DFT results

crystal & space group & system & method & remark & result \\
\hline
α-Al2O3 & R-3c & N on O's site next to Zr on Al's site & HSE06 & N_O–Zr_Al(+4) may not be converged; the host may rearrange around N_O–Zr_Al(+4) & metastable transition level ε(4+/3+) measured from the VBM 1.27 eV; metastable transition level ε(4+/3+) measured down from the CBM 6.83 eV \\
4H-carborundum & - & Be(Si)–F(C) center & HSE06 & - & metastable transition level ε(1+/0) measured from the VBM 2.08 eV; metastable transition level ε(1+/0) measured down from the CBM 1.06 eV; metastable transition level ε(0/1-) measured from the VBM 1.90 eV; metastable transition level ε(0/1-) measured down from the CBM 1.24 eV \\
m-hafnium dioxide & - & V(Hf)–Liᵢ center & HSE06 & the host may rearrange around v_Hf–Li_i(0) & metastable transition level ε(0/1-) measured from the VBM 1.47 eV; metastable transition level ε(0/1-) measured down from the CBM 4.22 eV \\
baddeleyite (zirconium oxide) & - & Al(Zr)–Sr(Zr) center & HSE06 & - & metastable transition level ε(2-/3-) measured from the VBM 1.86 eV; metastable transition level ε(2-/3-) measured down from the CBM 3.35 eV \\